compound	space group	case	functional	remark	result	expt.
Cl$_2$I$_2$Ta	Immm, orthorhombic	-	r2SCAN+rVV10	-	effective mass of holes in the a direction 1.7 m0; c-axis hole effective mass 33 m0	-
VAs2O7	P21	-	r2SCAN+U	-	energy separation to the next valence band of the same spin 0.00 eV	-
Hf$_2$O$_5$Se$_2$Y$_2$	I4/mmm, tetragonal	Y vacancy defect (Vac$_\text{Y}$)	r2SCAN with HSE06 band edges	-	transition level ε(2-/3-) measured from the VBM 0.88 eV; transition level ε(2-/3-) measured down from the CBM 2.22 eV	-
Cu$_2$LuMg	Fm-3m, cubic	-	HSE06	-	single-crystal elastic constant C44 24.34 GPa; VRH Poisson's ratio 0.353; aggregate compressional wave velocity V$_P$ 3.672 km s⁻¹; transverse acoustic velocity v$_T$ in polycrystalline form 1.752 km s⁻¹; θ$_D$ from the mean sound velocity 224.1 K	-
AgLa$_3$	P4/mmm, tetragonal	-	r2SCAN	-	average Bader volume of La 32.6 Å3; average Bader volume of Ag 31.2 Å3	-
Hf$_{15}$O$_{32}$Si	P1, triclinic	-	r2SCAN	-	nearest-neighbour bond length d(Si–O) 1.66 Å; nearest-neighbour bond length d(Hf–O) 1.98 Å	-
Cu$_2$Se$_2$TeZr	C2/m, monoclinic	electron carriers	r2SCAN+SOC	The undoped crystal's own electrons and holes change the coefficient by 10 μV/K or more up to 10¹⁸ per cm³ at 300 K, up to 10¹⁹ at 600 K and up to 10²⁰ at 900 K, and the second set's often at heavier doping and lower temperature too. Those values, of which some even have their sign reversed, hang on the gap, and on giving electrons and holes the same relaxation time. r2SCAN usually makes a gap too narrow. HSE06 gives these bands a gap of 0.57 eV	Seebeck coefficient α for a doping density of 1e+18/cm³ at 900 K 75 uV/K; Seebeck coefficient α for a doping density of 1e+19/cm³ at 900 K 37 uV/K; Seebeck coefficient α for a doping density of 1e+20/cm³ at 900 K -172 uV/K; Seebeck coefficient α for a doping density of 1e+21/cm³ at 900 K -66 uV/K	-
Ca5Mg	Cmmm	-	r2SCAN	-	volume-normalised absorption cross-section of a small spherical particle in water over 400–700 nm 75 μm²/μm³; volume-normalised absorption cross-section of a small spherical particle in water over 700–1350 nm 5.2 μm²/μm³	-
CrNb$_6$O$_4$	I4mm, tetragonal	u: 5.7, double counting: following, bands: pbesol, kelvin: 600	PBEsol+DMFT at 600 K with U = 5.7 eV	-	magnetic-ion share of the DMFT DOS at the gap edge where that share is smaller (0 if gapless or if a wide band sets the gap) 0.00 %	-
BeSe$_2$Zn	I-42d, tetragonal	-	a thermal average over PBEsol's bands (fitted to HSE06's, with spin-orbit coupling)	-	hole transport effective mass m*$_σ$ from HSE06 bands 0.654 m0	-
AgBr$_4$CoTl	I-4, tetragonal	-	r2SCAN+U+rVV10	-	Co magnetic moment 2.62 μ_B; Br magnetic moment 0.04 μ_B	-
AcCmZr$_2$O$_7$	Imma, orthorhombic	-	r2SCAN	-	theoretical bandgap energy 3.51 eV	-
CuAu-ordered Ga2AsP	P-4m2	holes	PBEsol on HSE06 bands+SOC	-	drift mobility μ$_d$ at room temperature 370 cm2/V·s; weighted mobility μ$_w$ at room temperature 130 cm2/V·s; D(300 K) 9.6 cm²/s; momentum relaxation time at room temperature 94 fs; percentage of resistivity due to acoustic-phonon scattering, rounded to the nearest 5 percent 20; m*$_{cond}$(300 K) 0.44 m0	-
Pt$_3$S$_{16}$Ta$_4$	C2/m, monoclinic	-	r2SCAN+rVV10	-	density of states at the Fermi level 0.096 per eV per atom	-
NiSi$_2$(110)/BaPd(010)	-	-	r2SCAN+rVV10	-	work of separation 1.22 J/m^2; minimum atom–atom distance between film and substrate 3.05 Å; ΔΦ (NiSi$_2$ relative to BaPd) 2.55 eV	-
C$_{12}$H$_{24}$MnN$_{10}$O$_8$	P-1, triclinic	-	r2SCAN+rVV10 shifted to the HSE06 gap	-	absorption threshold for vertical transitions at α = 1 μm⁻¹ 5.07 eV; theoretical E$_{onset}$ − E$_g$ 1.52 eV; absorption threshold for vertical transitions at α = 10 μm⁻¹ 5.13 eV; direct optical absorption coefficient α at λ = 589 nm 0.00 per μm; ideal solar cell efficiency for a 0.5 μm thick absorber with direct absorption only 0.1 %	-
O$_6$PaRhSr$_2$	Fm-3m, cubic	-	HSE06	-	theoretical bandgap energy 3.93 eV	-
PtTiZn	Cmcm, orthorhombic	-	r2SCAN	-	elastic stiffness constant C$_{11}$ 295 GPa; elastic stiffness constant C$_{12}$ 131 GPa; elastic stiffness constant C$_{13}$ 122 GPa; elastic stiffness constant C$_{22}$ 210 GPa; elastic stiffness constant C$_{23}$ 145 GPa; elastic stiffness constant C$_{33}$ 261 GPa	-
N$_3$Na	I4/mcm, tetragonal	-	PBEsol	-	static ε$_r$ 7.8	N3Na (R-3m): static permittivity 6.4
P63/mmc InSe(0001) on P4mm BaTiO3(100)	-	-	r2SCAN+rVV10	-	work of separation 0.334 J/m^2; minimum atom–atom distance between film and substrate 3.05 Å; interface dipole potential -0.244 eV	-
AlAuCa$_4$	P2$_1$/m, monoclinic	-	r2SCAN	-	ε$_2$^inter(3 eV) 3.8; ε$_2$^inter(5 eV) 4.0	-
AgNi$_4$Ta	F-43m, cubic	-	r2SCAN	metallic, and in good metals electrons carry most of the heat	bulk-to-shear modulus ratio 2.17; longitudinal acoustic velocity 5.57 km s⁻¹; transverse wave speed c$_T$ 2.97 km s⁻¹; average sound velocity 3.32 km s⁻¹; Debye characteristic temperature 428 K; minimum phonon thermal conductivity 1.2 W/m-K	-
trigonal SiO$_2$(01-11)/CdSnP$_2$(110)	-	-	r2SCAN+rVV10	-	minimum atom–atom distance between film and substrate 1.65 Å	-
clinopyroxene GeMgO$_3$	-	Mg vacancy defect (Vac$_\text{Mg}$), Wyck. 4e, frac. coords [0, 0.73, 0.25]	r2SCAN with HSE06 band edges	further charges may be stable	transition level ε(-/2-) measured from the VBM 2.20 eV; transition level ε(-/2-) measured down from the CBM 2.39 eV	-
Au2BaGeTe4	#23	-	HSE06	-	theoretical bandgap energy 0.06 eV	-
CuZn2GaTe4	I-4	-	r2SCAN	-	B$_0$ 52 GPa	-
BNbOs	Pbam, orthorhombic	-	r2SCAN	-	distance between nearest boron atoms 1.87 Å; nearest-neighbour bond length d(Os–B) 2.22 Å; nearest-neighbour bond length d(Nb–B) 2.32 Å	-
O$_2$S$_2$Sb$_4$SeTe	Cm, monoclinic	+1% strain applied along the [010] axis	PET-OMat-S+D3(BJ) (machine-learned potential)	-	lowest q = 0 optical phonon frequency ν$_{opt}$ (minus sign if imaginary) 36.69 cm^-1	-
AgCl$_6$Fr$_2$Sb	Fm-3m, cubic	-	r2SCAN+rVV10	-	E$_{hull}$ 0.0 meV/atom; volumetric mass density 4.87 g cm⁻³; formation energy with SOC -1.561 eV atom⁻¹	-
CdCsGdSe$_3$	Cmcm, orthorhombic	absolute temperature 300 K	r2SCAN+rVV10	-	lattice thermal conductivity 1.3 W/m-K; isotope-pure lattice thermal conductivity (LTC) 1.3 W/m-K; lattice thermal conductivity κ$_L$ for 100 nm grains 1.1 W/m-K; thermal diffusivity due to phonons 1.0 mm²/s; C$_V$/V 1.28 MJ/(m³ K); C$_v$-weighted anharmonic phonon linewidth as % of frequency 1.8	-
Ba$_2$GaPd$_4$Sn$_3$	P-4m2, tetragonal	-	r2SCAN	-	ω$_p$ 4.09 eV; root mean square (RMS) electron velocity on the Fermi surface 4.80 ×10⁵ m/s; ρ·λ 14.9 ×10⁻¹⁶ Ω m²; min. plasma freq. 3.13 eV; plasma frequency along the direction where it is highest 4.49 eV; ρ × λ (best axis) 12.1 ×10⁻¹⁶ Ω m²	-
BiP$_2$Pd$_7$	I4/mmm, tetragonal	-	r2SCAN	-	colour parameter L* 77; a* 2; yellowness (b*) 4; chroma C* 5	-